Q: What does GGA-PBEsol give for BaSe (P63mc)?
A: The unit cell volume (8 atoms) is 331.6 Å³.

Task: estimate the r²SCAN result for TlScS2 (P6_3/mmc, hexagonal).
Answer: unit cell volume 185.6 Å³ and number of formula units Z 2

Task: estimate the PET-OMat-S (machine-learned potential) result for ZrTi2 (I4/mmm).
Answer: unit cell volume 115.0 Å³, number of atoms in the cell 6 and volume per atom 19.16 Å³

Q: What does SCAN give for TaW2MoP4 (Pmm2, orthorhombic)?
A: The unit cell volume is 116.3 Å³, the number of atoms in the cell is 8 and the volume per atom is 14.54 Å³.

Task: estimate the LAK result for RbKBr2 (Fm-3m, cubic).
Answer: unit cell volume 530.4 Å³ and number of formula units Z 4

Q: What does r²SCAN give for ZrCd (P4/mmm, tetragonal)?
A: The unit cell volume (2 atoms) is 43.20 Å³.

Task: estimate the LAK result for strontium hexaferrite (P6_3/mmc, hexagonal).
Answer: unit cell volume 704.0 Å³, number of formula units Z 2 and volume per atom 11.00 Å³

Task: estimate the vdW-DF-cx result for Ag2BaSnS4 (I222).
Answer: unit cell volume (16 atoms) 389.9 Å³ and volume per atom 24.37 Å³

Q: What does PBE+U give for CuFe2F6 (P4_2/mnm, tetragonal)?
A: The unit cell volume is 223.0 Å³ and the number of atoms in the cell is 18.

Task: estimate the r²SCAN result for W2Rh3Zn (P4/mmm, tetragonal).
Answer: unit cell volume (6 atoms) 85.20 Å³ and volume per atom 14.20 Å³

Task: estimate the PBE+D3 result for NH4Cl (P-43m).
Answer: unit cell volume (6 atoms) 55.26 Å³

Q: What does MACE-MPA-0 (machine-learned potential) give for IrRh3P4S4 (R3)?
A: The unit cell volume (hexagonal axes, Z = 3) is 566.4 Å³.

Task: estimate the GGA-PBE result for FeCo3 (P4/mmm).
Answer: unit cell volume 44.50 Å³ and number of formula units Z 1

Q: What does GGA-PBE give for Ru2N (R-3m, rhombohedral)?
A: The unit cell volume (hexagonal axes) is 101.6 Å³ and the number of atoms in the cell is 9.

Q: What does MACE-MPA-0 (machine-learned potential) give for NiCd (P-6m2, hexagonal)?
A: The unit cell volume (2 atoms) is 31.29 Å³ and the volume per atom is 15.64 Å³.

Task: estimate the GGA-PBEsol result for ordered In0.875Al0.125N (P3m1, trigonal).
Answer: unit cell volume 237.5 Å³ and number of atoms in the cell 16